Simulation summary

| compound | symmetry | functional | result |
|---|---|---|---|
| Rh12ZnB6 | Im-3, cubic | r2SCAN | logarithmic derivative of the magnetic moment with respect to volume 7.08; bulk modulus 233 GPa |
| Hf2Zr4Sn3C3 | C2/c, monoclinic | r2SCAN | worst-axis resistivity scaling figure of merit ρ_0 × λ 25.7 ×10⁻¹⁶ Ω m² |